r2SCAN+rVV10 run on CsCuO(100)/SiC(100) (F4̄3m) finished: minimum distance across the interface d_min = 1.62 angstrom
r2SCAN+rVV10 run on P42/n Nb3Si(100) on Pbcm TlF(100) finished: minimum distance across the interface d_min = 2.14 angstrom, interface dipole = 0.31 eV
r2SCAN+rVV10 run on V(111)/SrMg₂N₂(0001) finished: minimum distance across the interface d_min = 1.91 angstrom, interface dipole = 1.89 eV
r2SCAN+rVV10 run on AlP(100)/AlInAs₂(001) [zincblende (100)] finished: minimum distance across the interface d_min = 2.42 angstrom
r2SCAN+rVV10 run on In(101)/Tb₂O₂Te(101) finished: minimum distance across the interface d_min = 2.38 angstrom, interface dipole = 1.67 eV
r2SCAN+rVV10 run on ThSe(100)/KAuO₂(010) finished: minimum distance across the interface d_min = 3.20 angstrom, interface dipole = 0.48 eV
r2SCAN+rVV10 run on P63/mmc AuSn(10-11) on P213 RuSi(100) finished: minimum distance across the interface d_min = 2.54 angstrom
r2SCAN+rVV10 run on cubic TaN(100)/MgO(100), lattice match 2 finished: minimum distance across the interface d_min = 2.11 angstrom
r2SCAN+rVV10 run on P42/nmc HfO2(001) on C2/m In2Ge2O7(010) finished: minimum distance across the interface d_min = 2.06 angstrom
r2SCAN+rVV10 run on P4/mbm Hf3Ge2(110) on P2/c InNbO4(110) finished: minimum distance across the interface d_min = 2.05 angstrom, interface dipole = 0.765 eV
r2SCAN+rVV10 run on PdCu₃(111)/cubic C(111) finished: minimum distance across the interface d_min = 2.02 angstrom
r2SCAN+rVV10 run on Pm-3m ScAl3(111) on R-3 CaPdF6(01-12) finished: minimum distance across the interface d_min = 1.70 angstrom, interface dipole = -2.63 eV
r2SCAN+rVV10 run on Ta₅Si₃(110)/cubic C(110) finished: minimum distance across the interface d_min = 1.87 angstrom
r2SCAN+rVV10 run on HoTl(110)/LiCl(100) finished: minimum distance across the interface d_min = 2.80 angstrom, interface dipole = 1.17 eV
r2SCAN+rVV10 run on Ta₂Te₃(201̄)/CdBr₂(0001) [4H polytype] finished: minimum distance across the interface d_min = 3.69 angstrom, interface dipole = 0.0449 eV
r2SCAN+rVV10 run on I-43d Y2C3(110) on Fdd2 Au2O3(110) finished: minimum distance across the interface d_min = 2.09 angstrom, interface dipole = -2.90 eV